Calculated properties

r2SCAN and r2SCAN+rVV10 predicts that AgCs₂NbSe₄ (Fddd) has an ion-clamped dielectric constant of 4.39, an ε_ion of 2.27, a n of 2.09, an optical birefringence of 0.283, a R (below E_g) of 0.125 and an electronic polarizability α_e of 34.9 Å³ per formula unit.
r2SCAN+U and HSE06 gives CaSnVO5 (C2/c) (remark: has imaginary modes) an ion-clamped dielectric constant of 3.81, an ε_ion of 19.0, a n of 1.95, an optical birefringence of 0.118, a R (below E_g) of 0.104 and an electronic polarizability α_e of 12.1 Å³ per formula unit.
r2SCAN+U and HSE06 predicts that La₂O₆TiV (P2₁/c) has an ion-clamped dielectric constant of 6.01, an ε_ion of 22.6, a n of 2.45, an optical birefringence of 0.015, a R (below E_g) of 0.177 and an electronic polarizability α_e of 18.6 Å³ per formula unit.
r²SCAN predicts that AgFSeSr (P4/nmm) has an ion-clamped dielectric constant of 5.10, an ε_ion of 10.1, a n of 2.26, an optical birefringence of 0.262, a R (below E_g) of 0.149 and an electronic polarizability α_e of 11.1 Å³ per formula unit.
r²SCAN gives Ba₄Nb₂O₉ (P-3m1) (remark: has imaginary modes) an ion-clamped dielectric constant of 4.06, a n of 2.01, an optical birefringence of 0.110, a R (below E_g) of 0.113, an electronic polarizability α_e of 30.6 Å³ per formula unit and an ω_LO,max of 815 cm⁻¹.
r²SCAN gives LiSe₂Y (R-3m) an ion-clamped dielectric constant of 6.01, an ε_ion of 12.7, a n of 2.45, an optical birefringence of 0.214, a R (below E_g) of 0.177 and an electronic polarizability α_e of 13.9 Å³ per formula unit.
r2SCAN+U and HSE06 gives Ba2Ni(OH)6 (P21/c) an ion-clamped dielectric constant of 3.01, an ε_ion of 9.07, a n of 1.73, an optical birefringence of 0.012, a R (below E_g) of 0.072 and an electronic polarizability α_e of 15.2 Å³ per formula unit.
r²SCAN gives AuInO₂ (R-3m) an ion-clamped dielectric constant of 5.84, an ε_ion of 3.31, a n of 2.42, an optical birefringence of 0.205, a R (below E_g) of 0.172 and an electronic polarizability α_e of 8.70 Å³ per formula unit.
HSE06 gives CaN₂SrZn (I4mm) an ion-clamped dielectric constant of 5.24, a n of 2.29, an optical birefringence of 0.355, a R (below E_g) of 0.153 and an electronic polarizability α_e of 12.3 Å³ per formula unit.
HSE06 gives Na₂O₈P₂V (P4bm) an ion-clamped dielectric constant of 2.53, a n of 1.59, an optical birefringence of 0.060, a R (below E_g) of 0.052 and an electronic polarizability α_e of 13.4 Å³ per formula unit.
HSE06 gives InTe₃Y (Ama2) an ion-clamped dielectric constant of 7.23, a n of 2.69, an optical birefringence of 0.434, a R (below E_g) of 0.210 and an electronic polarizability α_e of 30.4 Å³ per formula unit.
r²SCAN predicts that FNa₅Nd₄O₁₆Si₄ (I-4) has an ion-clamped dielectric constant of 3.00, an ε_ion of 9.29, a n of 1.73, an optical birefringence of 0.011, a R (below E_g) of 0.072 and an electronic polarizability α_e of 37.2 Å³ per formula unit.